Calculated properties

P-3m1 Mg3Sb2(10-11) on P63/mmc BN(0001) by r2SCAN+rVV10 => work of separation per unit area 0.31 J/m², minimum distance across the interface d_min 2.61 angstrom, interface dipole Δ 0.78 eV